## Ir$_4$Zn$_5$Ga in C2/m, #12, 193Ir Mössbauer parameters
DFT (r2SCAN) results
average isomer shift relative to Ir metal: -1.15 mm/s

## Sr$_3$Ir$_4$Ge$_4$ in Immm, #71, 193Ir Mössbauer parameters
DFT (r2SCAN) results
average isomer shift relative to Ir metal: 0.22 mm/s

## Sr$_4$PdIr$_2$O$_9$ in P1, #1, 193Ir Mössbauer parameters
DFT (r2SCAN) results
average isomer shift relative to Ir metal: -0.69 mm/s

## Hf$_2$Ir$_5$Ga in Pbam, #55, 193Ir Mössbauer parameters
DFT (r2SCAN) results
average isomer shift relative to Ir metal: 0.21 mm/s

## Sr$_2$Ir$_3$O$_8$ in C2/m, #12, 193Ir Mössbauer parameters
DFT (r2SCAN) results
average isomer shift relative to Ir metal: -0.78 mm/s

## Y$_2$Ir$_4$Ga$_3$Sn in P$\bar{4}$m2, #115, 193Ir Mössbauer parameters
DFT (r2SCAN) results
average isomer shift relative to Ir metal: 0.37 mm/s

## Td-tantalum iridium tetratelluride, 193Ir Mössbauer parameters
r²SCAN+rVV10 results
average isomer shift relative to Ir metal: -0.64 mm/s

## Zr$_2$NiIr$_3$Si$_4$ in P$\bar{4}$m2, #115, 193Ir Mössbauer parameters
DFT (r2SCAN) results
average isomer shift relative to Ir metal: 0.96 mm/s

## Y4RuIr3 in P4/mmm, 193Ir Mössbauer spectrum
DFT (r2SCAN) results
average isomer shift relative to Ir metal: 1.25 mm/s